| Formula | Space group | Functional | Result |
|---|---|---|---|
| BiCaFSe2 | P4/nmm, no. 129 | r2SCAN+rVV10 | unit-cell volume (10 atoms) 234.8 Å³; volume per atom 23.48 Å³ |
| Ba2O6SnZr | P4/mmm, no. 123 | rigid-ion Morse (force field) | cell volume V 144.1 Å³; number of atoms in the cell 10 |
| As2MgO8Sn | C2/m, no. 12 | r2SCAN-L | cell volume V 295.1 Å³; number of atoms in the cell 24; volume per atom 12.30 Å³ |
| CdHf2O6Sr | Imm2, no. 44 | r2SCAN+rVV10 | cell volume (20 atoms) 260.4 Å³; volume per atom 13.02 Å³ |